NiGeO3 [R-3] was studied in HSE06, where its optical permittivity ε_opt equals 4.06, its refr. index equals 2.02, its birefringence equals 0.003, its electronic zero-frequency reflectivity R(0) equals 0.113 and its electronic polarizability volume equals 5.81 Å³ per formula unit.
Within HSE06, Ca3Fe2O5Cl2 [I4/mmm, #139] is found to have an optical permittivity ε_opt of 4.15, a refr. index of 2.04, a birefringence of 0.092, an electronic zero-frequency reflectivity R(0) of 0.117 and an electronic polarizability volume of 20.8 Å³ per formula unit.
Within r2SCAN, Mg2OsH6 [Fm-3m, #225] (remark: has imaginary modes) is found to have an optical permittivity ε_opt of 4.68, a refr. index of 2.16, a birefringence of 0.000, an electronic zero-frequency reflectivity R(0) of 0.135, an electronic polarizability volume of 9.64 Å³ per formula unit and a max. polar LO freq. of 1927 cm^-1.
Within r²SCAN+U and HSE06, Ba2CaCuCr2F14 [C2/c] is found to have an optical permittivity ε_opt of 2.38, an ionic dielectric constant of 6.07, a refr. index of 1.54, a birefringence of 0.009, an electronic zero-frequency reflectivity R(0) of 0.046 and an electronic polarizability volume of 20.4 Å³ per formula unit.
Ba3Ga4O9 [P-1, #2] was studied in r2SCAN, where its optical permittivity ε_opt equals 3.23, its ionic dielectric constant equals 6.97, its refr. index equals 1.80, its birefringence equals 0.018, its electronic zero-frequency reflectivity R(0) equals 0.081 and its electronic polarizability volume equals 27.3 Å³ per formula unit.
Within PBEsol, Hf3SnO8 [P-43m, #215] is found to have an optical permittivity ε_opt of 5.20, a min. optical phonon freq. (Γ point) of 113 cm^-1, a highest zone-centre phonon wavenumber with the longitudinal-optical (LO) correction of 710 cm^-1 and an average polar-mode frequency ⟨ω⟩ of 156 cm^-1.
Tl3V5O14 [P31m, #157] was studied in HSE06, where its optical permittivity ε_opt equals 4.52, its refr. index equals 2.13, its birefringence equals 0.268, its electronic zero-frequency reflectivity R(0) equals 0.130 and its electronic polarizability volume equals 43.6 Å³ per formula unit.
PdGeSe3 [C2/m, #12] was studied in HSE06, where its optical permittivity ε_opt equals 8.21, its refr. index equals 2.87, its birefringence equals 0.747, its electronic zero-frequency reflectivity R(0) equals 0.233 and its electronic polarizability volume equals 20.6 Å³ per formula unit.
LiFeP2O7 [P2_1, #4] was studied in r²SCAN+U and HSE06, where its optical permittivity ε_opt equals 2.89, its ionic dielectric constant equals 4.75, its refr. index equals 1.70, its birefringence equals 0.062, its electronic zero-frequency reflectivity R(0) equals 0.067 and its electronic polarizability volume equals 11.9 Å³ per formula unit.
Gadox (Gd2O2S) was studied in r²SCAN and HSE06, where its optical permittivity ε_opt equals 4.71, its ionic dielectric constant equals 9.20, its refr. index equals 2.17, its birefringence equals 0.002, its electronic zero-frequency reflectivity R(0) equals 0.136 and its electronic polarizability volume equals 11.3 Å³ per formula unit. When it is measured, the refractive index is 2.2.
La4Bi2O9 [P1, #1] was studied in r²SCANh, where its optical permittivity ε_opt equals 3.89, its min. optical phonon freq. (Γ point) equals 50 cm^-1 and its highest zone-centre phonon wavenumber with the longitudinal-optical (LO) correction equals 619 cm^-1.
ZnNi9O10 [P-1, #2] was studied in r²SCAN+U and HSE06, where its optical permittivity ε_opt equals 5.02, its ionic dielectric constant equals 7.52, its refr. index equals 2.24, its birefringence equals 0.005, its electronic zero-frequency reflectivity R(0) equals 0.147 and its electronic polarizability volume equals 25.2 Å³ per formula unit.
WMoSe2S2 [P-3m1] was studied in r²SCAN and r²SCAN+rVV10, where its optical permittivity ε_opt equals 11.8, its ionic dielectric constant equals 0.18, its refr. index equals 3.44, its birefringence equals 1.381, its electronic zero-frequency reflectivity R(0) equals 0.302 and its electronic polarizability volume equals 21.7 Å³ per formula unit.
Within HSE06, cubic antiperovskite Ca3PN is found to have an optical permittivity ε_opt of 6.93, a refr. index of 2.63, a birefringence of 0.000, an electronic zero-frequency reflectivity R(0) of 0.202 and an electronic polarizability volume of 16.5 Å³ per formula unit.
rhombohedral LaGaO3 [R-3c, #167] was studied in r²SCANh, where its optical permittivity ε_opt equals 4.38, its min. optical phonon freq. (Γ point) equals 45 cm^-1 and its highest zone-centre phonon wavenumber with the longitudinal-optical (LO) correction equals 734 cm^-1.
Within r2SCAN, Pt2Sc2O7 [Fd-3m, #227] is found to have an optical permittivity ε_opt of 6.74, an ionic dielectric constant of 11.0, a refr. index of 2.60, a birefringence of 0.000, an electronic zero-frequency reflectivity R(0) of 0.197 and an electronic polarizability volume of 18.8 Å³ per formula unit.